* Fe2Ge (space group P-62m, hexagonal): r2SCAN meta-GGA J_s 1.38 T, spin polarization at the Fermi level -54 %
* MnCrI4 (space group C2/m): r²SCAN+U+rVV10 J_s 0.058 T
* MgMnO12P3Ti (space group Cc, monoclinic): r²SCAN+U J_s 0.22 T
* CaLa2O6Ru (space group P21/c, monoclinic): r2SCAN meta-GGA J_s 0.17 T